r²SCAN+rVV10 predicts that TiLa2N2S2 (space group Fmm2) has a net magnetic moment of 0.00 μB/atom.